DFT results

Q: What does r2SCAN+rVV10 give for xenon tetrafluoride (XeF4) [P21/c]?
A: The Cv (T = 50 K) is 37.5 J/(mol K), the Cv (T = 100 K) is 66.5 J/(mol K), the Cv (T = 200 K) is 94.0 J/(mol K), the Cv (T = 298 K) is 107.0 J/(mol K), the Cv (T = 600 K) is 119.5 J/(mol K) and the Cv (T = 1000 K) is 123.0 J/(mol K).
When it is measured, the heat capacity is 118.4 J/(mol K) (solid, 298.15 K).

Task: estimate the r2SCAN+U result for CrCu6O8 [Pm-3].
Answer: phonon entropy at 50 K 14 J/(mol K), phonon entropy at 100 K 61 J/(mol K), phonon entropy at 200 K 180 J/(mol K), phonon entropy at 298 K 284 J/(mol K), phonon entropy at 600 K 512 J/(mol K) and phonon entropy at 1000 K 694 J/(mol K)